First-principles data

Calculations on RuAl(110) in contact with YAlO3(100) (orthorhombic perovskite structure) with r2SCAN+rVV10 (remark: this method failed a lab check: a work of adhesion's change between two substrates) yield a work of separation of 1.51 J/m², a work of adhesion (at most twice the metal's surface energy) of 1.51 J/m² and a contact angle of 116 degrees.
With r2SCAN+rVV10, we obtain for P4/nmm PaAs2(001) on I4/mmm Ba2PbO4(001) (remark: this method failed a lab check: work of separation) a work of separation of 1.47 J/m².
With r2SCAN+rVV10, we obtain for Fm-3m Ir(110) on I-42d CuGaSe2(110) (remark: this method failed a lab check: work of separation) a work of separation of 2.80 J/m².
Calculations on Fm-3m KH(100) covered by P42/mnm MgF2(110), coincidence cell 2 with r2SCAN+rVV10 yield a work of separation of 0.524 J/m², a shortest distance across of 1.94 Å and an interface dipole of 2.08 eV.
Calculations on Pnma PtSi(100) covered by Fm-3m TiC(100) with r2SCAN+rVV10 yield a work of separation of 2.55 J/m², a shortest distance across of 1.84 Å and a contact potential of -0.571 eV.
With r2SCAN+rVV10, we obtain for Au(111) on BaO-ended BaZrO3(001) (cubic perovskite structure) (remark: this method failed a lab check: a work of adhesion's change between two substrates) a work of separation of 0.690 J/m², a work of adhesion (at most twice the metal's surface energy) of 0.687 J/m² and a contact angle of 116 degrees.
With r2SCAN+rVV10, we obtain for P63/mmc MoTe2(0001) covered by P21/m V2O5(001) a work of separation of 0.343 J/m², a shortest distance across of 3.16 Å and an interface dipole of 2.42 eV.
With r2SCAN+rVV10, we obtain for P63/mmc Re(0001) covered by P63/mcm Zr5Al3C(0001) a work of separation of 4.30 J/m², a shortest distance across of 2.54 Å and a contact potential of -0.855 eV.
With r2SCAN+rVV10, we obtain for C2/m Ga2O3(100) covered by Fm-3m GeTe(100) a work of separation of 0.469 J/m², a shortest distance across of 3.11 Å and an interface dipole of -0.616 eV.
Calculations on P-1 Nb2Se9(001) covered by R-3m Cs2O(10-14) with r2SCAN+rVV10 yield a work of separation of 0.411 J/m², a shortest distance across of 3.60 Å and an interface dipole of -3.53 eV.
Calculations on Immm V3B4(001) on Fm-3m Au(111) with r2SCAN+rVV10 yield a work of separation of 3.46 J/m², a shortest distance across of 2.58 Å and a contact potential of -1.14 eV.
Calculations on P63/mmc BN(0001) covered by Cmc21 Ag5SbS4(010) with r2SCAN+rVV10 yield a work of separation of 0.21 J/m², a shortest distance across of 3.26 Å and an interface dipole of 0.15 eV.
Calculations on R-3c CaCO3(10-14) covered by F-43m BeSe(100) with r2SCAN+rVV10 yield a work of separation of 1.03 J/m², a shortest distance across of 1.57 Å and an interface dipole of 1.56 eV.
Calculations on Pm-3n Cr3Si(110) on F-43m LuNiSb(110) with r2SCAN+rVV10 (remark: this method failed a lab check: work of separation) yield a work of separation of 3.41 J/m².
Calculations on Im-3m Ta(110) covered by P63/mmc Ho(10-11) with r2SCAN+rVV10 yield a work of separation of 3.08 J/m², a shortest distance across of 2.97 Å and a contact potential of -1.68 eV.
With r2SCAN+rVV10, we obtain for P42/nmc HfO2(001) covered by I41/a SrWO4(001) a work of separation of 1.37 J/m², a shortest distance across of 2.06 Å and an interface dipole of -1.27 eV.
With r2SCAN+rVV10, we obtain for Fm-3m GeTe(110) covered by Cmcm NaAlF4(010) a work of separation of 0.21 J/m², a shortest distance across of 3.29 Å and an interface dipole of -0.06 eV.
With r2SCAN+rVV10, we obtain for Cc Ga2Se3(010) on I-42d CuGaSe2(110) a work of separation of 1.08 J/m², a shortest distance across of 2.41 Å and an interface dipole of -0.439 eV.
With r2SCAN+rVV10, we obtain for Pnma Ca2Si(011) covered by Fm-3m Cu(100), coincidence cell 3 (remark: this method failed a lab check: work of separation) a work of separation of 1.88 J/m².
Calculations on I41/amd YSi2(001) on Fm-3m Cu(100) with r2SCAN+rVV10 yield a work of separation of 2.70 J/m², a shortest distance across of 2.22 Å and a contact potential of -0.05 eV.
Calculations on Fm-3m MgO(100) covered by Pnma SnS(100) with r2SCAN+rVV10 yield a work of separation of 0.44 J/m², a shortest distance across of 3.05 Å and an interface dipole of 0.25 eV.
Calculations on I-42m Cu2CdSnS4(001) covered by I41/amd In2S3(001) with r2SCAN+rVV10 yield a work of separation of 0.61 J/m², a shortest distance across of 2.40 Å and an interface dipole of 0.20 eV.
With r2SCAN+rVV10, we obtain for P-3m1 CaCd2P2(10-11) covered by Fm-3m Au(111), coincidence cell 3 (remark: this method failed a lab check: work of separation) a work of separation of 1.17 J/m².
Calculations on F-43m InP(110) covered by I-42d CuGaTe2(110) with r2SCAN+rVV10 yield a work of separation of 1.34 J/m², a shortest distance across of 2.22 Å and an interface dipole of 0.01 eV.
With r2SCAN+rVV10, we obtain for R-3m CuAlO2(01-12) on R3m InSe(0001) a work of separation of 0.33 J/m², a shortest distance across of 3.00 Å and an interface dipole of -0.02 eV.
Calculations on P4/nmm BiOBr(001) covered by Fm-3m ThP(100) with r2SCAN+rVV10 (remark: this method failed a lab check: work of separation) yield a work of separation of 0.55 J/m².
With r2SCAN+rVV10, we obtain for Pnma GeSe(100) on P-4m2 HgCdTe2(100) [zincblende (110)] a work of separation of 0.24 J/m², a shortest distance across of 3.23 Å and an interface dipole of 0.18 eV.
Calculations on Cmcm Sr2Ta2O7(010) covered by Fm-3m SrF2(110) with r2SCAN+rVV10 yield a work of separation of 1.46 J/m², a shortest distance across of 2.48 Å and an interface dipole of -1.52 eV.
Calculations on Fm-3m RbCl(100) covered by Pm-3m Sr3BiN(100) with r2SCAN+rVV10 yield a work of separation of 0.39 J/m², a shortest distance across of 2.92 Å and an interface dipole of 0.32 eV.
Calculations on Pnma Ca2Ge(001) covered by P21/c BaO2H2(10-1) with r2SCAN+rVV10 yield a work of separation of 1.14 J/m², a shortest distance across of 2.23 Å and an interface dipole of -1.30 eV.
With r2SCAN+rVV10, we obtain for I-42d ZnSnSb2(100) covered by P4/mbm Nb3B2(100) (remark: this method failed a lab check: work of separation) a work of separation of 2.72 J/m².
Calculations on P63/mmc Tb(0001) covered by Fm-3m Al(111), coincidence cell 2 with r2SCAN+rVV10 yield a work of separation of 2.63 J/m², a shortest distance across of 2.90 Å and a contact potential of 0.722 eV.